Simulation summary

Compound  Symmetry  Functional  States at the Fermi level [per eV per atom]
TlMg₃Li₆  P2₁/m  r2SCAN  0.35